DFT results

SrYAuSe3 (space group P21/m) was studied in r2SCAN+D3(BJ), where its volume of the unit cell equals 306.5 Å³, its number of formula units Z equals 2 and its volume per atom equals 25.54 Å³.

Within DFT-HSE06, lanthanum platinum bismuth antimonide (La4Pt4Bi3Sb) (space group Imm2) is found to have a volume of the unit cell (Z = 2) of 628.1 Å³ and a volume per atom of 26.17 Å³.

Within r2SCAN+rVV10, rubidium magnesium chloride (RbMg2Cl5) (space group Cmcm) is found to have a volume of the unit cell of 769.0 Å³, a number of atoms in the cell of 32 and a volume per atom of 24.03 Å³.

RbMn3O6 (space group C2/m) was studied in r2SCAN+U, where its volume of the unit cell (Z = 2) equals 298.2 Å³.

Mg5BeN4 (space group Pm) was studied in DFT-r2SCAN, where its volume of the unit cell equals 114.2 Å³ and its number of atoms in the cell equals 10.

Within DFT-r2SCAN, HgTe (space group F-43m) is found to have a volume of the unit cell of 284.2 Å³ and a number of formula units Z of 4.

gadolinium hafnium oxide (Gd3HfO) (space group P-4m2) was studied in DFT-HSE06, where its volume of the unit cell (Z = 1) equals 118.8 Å³.

WCo5PtAl (space group Amm2) was studied in PET-OMat-S (machine-learned potential), where its volume of the unit cell (16 atoms) equals 194.5 Å³.